DFT results

Q: What does r²SCAN+rVV10 with HSE06 band edges give for a film of trigonal SrMg₂N₂(0001) on rock-salt sodium iodide (100)?
A: The ΔEv (film relative to the substrate) is 2.18 eV and the ΔEc (film relative to the substrate) is 0.66 eV.

Q: What does r²SCAN + spin-orbit coupling give for BiSbO₄ in Cmcm, no. 63?
A: The r2SCAN+SOC band gap is 2.35 eV.

Task: estimate the r2SCAN result for CeCu2NpO2S2 in P4mm.
Answer: energy above hull (E_hull) 71 meV atom⁻¹, cohesion energy 5.60 eV per atom, crystallographic density Dx 7.70 g/cc and energy of formation including the spin-orbit interaction -2.109 eV per atom

Q: What does r²SCAN+rVV10 with HSE06 band edges give for V_Sb in InSb₂S₄Cl in C2/m, no. 12 (Wyckoff position 4i (0.45, 0, 0.22), at the chemical potential limit that most favours the defect)?
A: The formation energy (charge +3, Fermi level at VBM) is -0.56 eV, the formation energy (charge +2, Fermi level at VBM) is -0.34 eV, the formation energy (charge +1, Fermi level at VBM) is 0.20 eV, the formation energy (charge 0, Fermi level at VBM) is 1.73 eV, the formation energy (charge -1, Fermi level at VBM) is 2.44 eV and the formation energy (charge -3, Fermi level at VBM) is 4.05 eV.